DFT results

hybrid DFT (HSE06) gives IrPtGe [F-43m] a unit-cell volume of 190.2 Å³ and a number of atoms in the cell of 12.